Simulation summary

formula	symmetry	method	result
MnO(SeO4)	#15	r2SCAN+U	electron mass (along b) 1.3 m_e; electron mass (normal to the bc plane) 1.3 m_e; electron mass (along c) 6.9 m_e
Tl2NpGeS4	#10	r2SCAN+rVV10	electron mass (along b) 2.6 m_e; electron mass (along c) 3.4 m_e
KDy(SeO4)2	#147	r2SCAN	electron mass (in the ab plane) 0.58 m_e; electron mass (along c) 0.68 m_e
CaSnI4	#10	r2SCAN+rVV10	electron mass (along b) 0.27 m_e; electron mass (along c) 0.60 m_e; electron mass (normal to the bc plane) 7.7 m_e
PbTaF7	P21/m	r2SCAN	electron mass (at 2° from [10−1]) 2.4 m_e; electron mass (along b) 11 m_e; electron mass (at 16° from [101]) 17 m_e
C10H22Br2N2	#15	r2SCAN+rVV10	electron mass (at 14° from [101]) 1.2 m_e; electron mass (at 14° from [10−1]) 1.4 m_e; electron mass (along b) 1.9 m_e
KGaAl2Br8	#148	r2SCAN+rVV10	electron mass (in the ab plane) 0.44 m_e; electron mass (along c) 0.92 m_e
Na3IrH6	#62	r2SCAN	electron mass (along b) 0.44 m_e; electron mass (along a) 0.62 m_e; electron mass (along c) 1.3 m_e
LaPrO2Br2	#99	r2SCAN+rVV10	electron mass (in the ab plane) 0.58 m_e; electron mass (along c) 1.4 m_e
MnAt2O6	#4	r2SCAN+U	electron mass (along b) 0.79 m_e; electron mass (at 20° from [101]) 1.3 m_e; electron mass (at 9° from [10−1]) 1.4 m_e
AgPdO2	#10	r2SCAN	electron mass (along b) 0.42 m_e; electron mass (at 12° from [101]) 0.59 m_e; electron mass (at 10° from [10−1]) 3.4 m_e
NaRhCl4	C2/c	r2SCAN+rVV10	electron mass (at 3° from a) 2.1 m_e; electron mass (at 3° from the normal to the ab plane) 9.6 m_e; electron mass (along b) 12 m_e
Tl3NdDy2Te6	#12	r2SCAN+rVV10	electron mass (along a) 0.39 m_e; electron mass (along b) 0.43 m_e; electron mass (normal to the ab plane) 4.5 m_e
Pr4N2Te3	#62	r2SCAN+rVV10	electron mass (along a) 0.78 m_e; electron mass (along b) 0.92 m_e; electron mass (along c) 1.0 m_e
CuRhF6	P-31c	r2SCAN	electron mass (in the ab plane) 6.3 m_e; electron mass (along c) 2.3 m_e
Rb2Sc2HfS6	C2/m	r2SCAN+rVV10	electron mass (along b) 0.55 m_e; electron mass (at 3° from a) 0.68 m_e; electron mass (at 3° from the normal to the ab plane) 1.7 m_e
Cs2RhBr5	#107	r2SCAN+rVV10	electron mass (in the ab plane) 1.1 m_e; electron mass (along c) 1.1 m_e
YAgSe2	#164	r2SCAN	electron mass (in the ab plane) 0.48 m_e; electron mass (along c) 3.2 m_e
TlBi3O4Cl2	Amm2	r2SCAN+rVV10	electron mass (along b) 0.30 m_e; electron mass (along a) 0.31 m_e; electron mass (along c) 0.66 m_e
Tl2RaO2	#166	r2SCAN+rVV10	electron mass (in the ab plane) 0.30 m_e; electron mass (along c) 0.15 m_e
CaAgAs	Pnma	r2SCAN	electron mass (along b) 0.080 m_e; electron mass (along a) 0.13 m_e; electron mass (along c) 0.33 m_e
Gd2UN4	#55	r2SCAN	electron mass (along a) 2.3 m_e; electron mass (along c) 2.4 m_e; electron mass (along b) 24 m_e
Na2PtC2	#164	r2SCAN	electron mass (in the ab plane) 0.36 m_e; electron mass (along c) 0.081 m_e
Ca2(O2)Br3	C2/m	r2SCAN+rVV10	electron mass (along b) 9.6 m_e; electron mass (along c) 18 m_e
CaLa2MoO6	#14	r2SCAN+U	electron mass (at 2° from the normal to the ab plane) 9.6 m_e; electron mass (at 2° from a) 34 m_e
P4O3S6	#11	r2SCAN+rVV10	electron mass (at 6° from [101]) 1.1 m_e; electron mass (along b) 2.6 m_e; electron mass (along [10−1]) 18 m_e
Na3Ag(CO3)2	#12	r2SCAN	electron mass (along b) 0.49 m_e; electron mass (at 3° from [10−1]) 0.76 m_e; electron mass (at 25° from [101]) 1.1 m_e
RuTa2O7F	#65	r2SCAN	electron mass (along a) 3.3 m_e; electron mass (along b) 5.9 m_e
Tl3Ni2F7	#65	r2SCAN+U+rVV10	electron mass (along c) 0.35 m_e; electron mass (along a) 0.78 m_e; electron mass (along b) 1.0 m_e
C5H4Br2S4	#14	r2SCAN+rVV10	electron mass (at 2° from [10−1]) 4.5 m_e; electron mass (along b) 11 m_e; electron mass (at 20° from the normal to the bc plane) 13 m_e
C24H32CuN4O6	#2	r2SCAN+rVV10	electron mass (at 8° from [1−1−1]) 30 m_e; electron mass (at 2° from [1−11]) 33 m_e
LiBaInO3	P21/m	r2SCAN	electron mass (along b) 0.34 m_e; electron mass (at 3° from the normal to the bc plane) 0.38 m_e; electron mass (at 3° from c) 0.51 m_e